Calculated properties

| crystal | space group | theory | largest thickness-shear coupling k² [%] | maximum effective transverse piezoelectric coefficient e_31,f [C/m2] | maximum harvesting FOM (e_31,f)²/(ε_0ε_r) [GPa] |
|---|---|---|---|---|---|
| rhombohedral Y2MnSnO6 | R3 | r²SCAN+U and HSE06 | 3.1 | 0.36 | 1.0 |
| orthorhombic K4BaSi3O9 | Ama2 | DFT-r2SCAN | 2.1 | 0.31 | 1.4 |
| orthorhombic ZnInON | Pmc21 | DFT-r2SCAN | 8.6 | 1.07 | 10.1 |
| trigonal Li2EuSiO4 | P3121 | PBEsol+U | 0.7 | 0.23 | 0.68 |
| AgMgInSe3 | Cm | r²SCAN+rVV10 and r²SCAN | 3.9 | 0.28 | 1.0 |
| ZnTe | P6422 | r²SCAN+rVV10 and r²SCAN | 1.3 | 0.50 | 1.9 |
| HfSnTe4 | Cmc21 | r²SCAN+rVV10 and r²SCAN | 4.6 | 0.25 | 0.58 |
| orthorhombic ZnAlON | Pmc21 | DFT-r2SCAN | 4.1 | 1.05 | 11.5 |
| monoclinic ordered Sc0.125Ga0.875N | Cm | DFT-r2SCAN | 3.2 | 0.74 | 5.3 |
| monoclinic LaMgFeSnO6 | Pc | r²SCAN+U and HSE06 | 1.9 | 0.75 | 3.0 |
| Sr4SbAsO | I4mm | r²SCAN+rVV10 and r²SCAN | 2.6 | 0.33 | 0.82 |
| 6H-zinc sulfide | P63mc | DFT-r2SCAN | 0.4 | 0.15 | 0.3 |